Simulation summary

Rb2ScInI2Br4 (P-1) | GGA-PBEsol (remark: doubtful) | conduction-band effective mass: 0.96 m₀
NaIrCdH6 (F-43m) | r²SCAN | conduction-band effective mass: 0.59 m₀